We ran r²SCAN on Zr2As (P4/nmm) and found that its lowest optical phonon at the zone centre (negative if imaginary) is 82.20 cm⁻¹.
When Pd2Ni2GeSi (P4mm) is calculated with MACE-MPA-0 (machine-learned potential), the lowest optical phonon at the zone centre (negative if imaginary) is 104.5 cm⁻¹.